DFT results

Formula; Symmetry; System; Method; Remark; Result
Cs2PoCl2Br4; I4/mmm; -; HISS+SOC; -; theoretical band gap 2.78 eV
Na2SnMg2Te4; C2/m; -; HSE06; -; lowest q = 0 optical phonon frequency ν_opt (minus sign if imaginary) -45.62 cm-1
Sr2Ti2Sb2OF2; I4/mmm; -; r2SCAN; -; average volume per atom 19.7 Å³ per atom
La5Ru3Al2; I2_13; isolated As solute atom; r2SCAN; it replaces Al; "enthalpy of dissolution per solute atom at saturation 0.98 eV; relaxation volume ΔV_rel -3.8 Å³ per solute atom"
CsAlH5As3O12; Cc; -; r2SCAN shifted to the HSE06 gap; -; "zero-frequency electronic refractive index 1.64; clamped-ion dielectric permittivity ε(∞) 2.70; optical constant n at 589 nm 1.66; long-wavelength birefringence 0.015; birefringence value (Δn) at λ = 589 nm 0.015; Abbe number 62"
Ca2B2O5 (calcium pyroborate); P2_1/c; -; HSE06; -; theoretical band gap 6.61 eV
CuIn0.625Ga0.375Se2; I-42d; random-alloy phase; HSE06; -; "theoretical E_gap with SO coupling 0.92 eV; theoretical Eg bowing factor 0.08 eV"
CdIn2Se4 (cadmium indium selenide); I-42m; electrons as charge carriers; r2SCAN + SOC; -; "thermopower at 900 K for a doping level of 1e+18 cm⁻³ -393 μV K⁻¹; thermopower at 900 K for a doping level of 1e+19 cm⁻³ -206 μV K⁻¹; thermopower at 900 K for a doping level of 1e+20 cm⁻³ -79 μV K⁻¹"
Zr3BN; R-3; -; r2SCAN; -; electrical resistivity at 300 K 107.5 μΩ-cm
cubic CuS2 (100) on monoclinic BiSe2 (100); -; -; r2SCAN+rVV10; -; "minimum distance across the interface d_min 2.44 Å; interface dipole potential step ΔV -0.34 eV"
La6FeSn2; Fm-3m; -; r2SCAN; -; "elastic stiffness C11 55.2 GPa; elastic stiffness C12 33.0 GPa; elastic stiffness C44 34.2 GPa"
LaYbS3; Pnma; at a temperature of 600 K; r2SCAN; -; "frequency below which phonons contribute 50% of κL 39 cm-1; frequency below which phonons contribute 90% of κL 111 cm-1"
VCr2AlC2; P6_3/mmc; -; r2SCAN; -; average volume per atom 10.8 Å³ per atom
K2CoO2; P2_1/c; -; r2SCAN+U; -; "one-dimensional r.m.s. amplitude of vibration of potassium atoms at 298 K 0.138 Å; one-dimensional r.m.s. amplitude of vibration of cobalt atoms at 298 K 0.116 Å; one-dimensional r.m.s. amplitude of vibration of oxygen atoms at 298 K 0.137 Å"
Na3AlH6; Fm-3m; -; r2SCAN; -; "Bader volume averaged over Na sites 9.6 Å^3; Bader volume averaged over Al sites 4.4 Å^3; Bader volume averaged over H sites 13.4 Å^3"
Nb2W2Mo3; C2/m; -; r2SCAN; -; elastic stiffness C46 -0.9 GPa
Bi2Se2S; R3m; at a temperature of 300 K; r2SCAN+rVV10; -; "frequency below which phonons contribute 50% of κL 28 cm-1; frequency below which phonons contribute 90% of κL 95 cm-1"
SrAgAl; P-6m2; -; r2SCAN; -; "crystallographic density Dx 4.60 g cm⁻³; formation energy with respect to competing phases 53 meV atom⁻¹; energy of cohesion 3.00 eV atom⁻¹; electronic DOS g(EF) 0.60 per eV per atom"
Ni2PdF6; P42/mnm; -; r2SCAN+U; -; "averaged Ni self-IFC 223 N/m; averaged Pd self-IFC 244 N/m; averaged F self-IFC 122 N/m"
BiTlSe3; R3m; -; RPA@r2SCAN; -; E_f -0.26 eV atom⁻¹
NiP2O7; R-3; -; r2SCAN+U; -; "3d orbital population per Ni atom (occupied states) 7.9; Ni 3d-band center vs. VBM (occupied states) -3.89 eV; 3p orbital population per P atom (occupied states) 1.1; P 3p-band center vs. VBM (occupied states) -5.31 eV; 2p orbital population per O atom (occupied states) 4.9; O 2p-band center vs. VBM (occupied states) -2.90 eV"
Fe4Al2C; I4_1/amd; -; HSE06; -; theoretical band gap 0.00 eV
Cu2HgSiSe4; Pmn2_1; aluminum on the silicon site, growth conditions most conducive to defect formation; r2SCAN with HSE06 band edges; -; "E_f(q = 0, EF = E_VBM) 0.77 eV; E_f(q = -1, EF = E_VBM) 0.80 eV"
BaHf0.5Sn0.5O3/LaScO3 interface on BaHf0.5Sn0.5O3(001); -; -; a dielectric-dependent hybrid + SOC; this method failed a lab check: barrier for electrons; electron barrier from BaHf0.5Sn0.5O3 into LaScO3 0.034 eV